At the HSE06+SOC level, electrons in cubic BaF2 [Fm-3m] shows a maximum power factor per unit relaxation time (PF/τ) at 300 K of 6.3 ×10¹⁰ W/(m K² s), a maximum power factor per unit relaxation time (PF/τ) at 600 K of 22 ×10¹⁰ W/(m K² s) and a maximum power factor per unit relaxation time (PF/τ) at 900 K of 42 ×10¹⁰ W/(m K² s). At the r2SCAN+SOC level, electrons in Er₂O₂CN₂ [P-3m1] shows a highest power factor normalised by the relaxation time at 300 K with a Seebeck coefficient of magnitude no less than 100 microvolts per K of 3.7 ×10¹⁰ W/(m K² s) and a highest power factor normalised by the relaxation time at 600 K with a Seebeck coefficient of magnitude no less than 100 microvolts per K of 11 ×10¹⁰ W/(m K² s). At the r2SCAN+SOC level, holes in cubic GeTe (remark: The undoped crystal's own electrons and holes change the coefficient by 10 μV/K or more up to 10¹⁸ per cm³ at 300 K, up to 10¹⁹ at 600 K and up to 10²⁰ at 900 K, and the second set's often at heavier doping and lower temperature too. Those values hang on the gap, and on giving electrons and holes the same relaxation time. r2SCAN can close a real gap. HSE06 gives these bands a gap of 0.29 eV) shows a maximum power factor per unit relaxation time (PF/τ) at 300 K of 58 ×10¹⁰ W/(m K² s), a maximum power factor per unit relaxation time (PF/τ) at 600 K of 160 ×10¹⁰ W/(m K² s) and a maximum power factor per unit relaxation time (PF/τ) at 900 K of 260 ×10¹⁰ W/(m K² s). At the HSE06+SOC level, holes in AgScCr₂O₈·2H₂O [P-1] (remark: The holes are so heavy that they may hop rather than move in bands, which the calculation assumes) shows a maximum power factor per unit relaxation time (PF/τ) at 300 K of 3.9 ×10¹⁰ W/(m K² s), a maximum power factor per unit relaxation time (PF/τ) at 600 K of 2.7 ×10¹⁰ W/(m K² s) and a maximum power factor per unit relaxation time (PF/τ) at 900 K of 2.0 ×10¹⁰ W/(m K² s).